Hf2ZrTi3N6 (C2/m, no. 12), under uniaxial strain of -0.8% in the [100] direction | PBEsol | lowest optical phonon at the zone centre (negative if imaginary): 105.2 cm⁻¹
SrRuZn (P-6m2, no. 187) | HSEsol (remark: doubtful: it relaxed to a cell whose proportions differ from the given one's by over 8%) | lowest optical phonon at the zone centre (negative if imaginary): 120.1 cm⁻¹
ordered CdS0.2Te0.8 (R3m, no. 160) | Stillinger-Weber (force field) | lowest optical phonon at the zone centre (negative if imaginary): 31.86 cm⁻¹
RaS2 (C2/c, no. 15), +1.6% biaxial strain in (001), no Poisson relaxation | r²SCAN | lowest optical phonon at the zone centre (negative if imaginary): 49.06 cm⁻¹
Sb2ScAlO6 (R3m, no. 160) | r²SCAN | lowest optical phonon at the zone centre (negative if imaginary): 71.76 cm⁻¹ | mean electronic relative permittivity: 4.524 | long-wavelength refractive index (mean over directions): 2.127 | birefringence (extraordinary less ordinary index): -0.097
CoFe8 (I4/mmm, no. 139) | PBEsol | lowest optical phonon at the zone centre (negative if imaginary): 201.6 cm⁻¹
OsInOCl4 (C2/m, no. 12) | r2SCAN+rVV10 | lowest optical phonon at the zone centre (negative if imaginary): 30.84 cm⁻¹
HgSnGaF6 (P3, no. 143) | rVV10 | lowest optical phonon at the zone centre (negative if imaginary): 61.96 cm⁻¹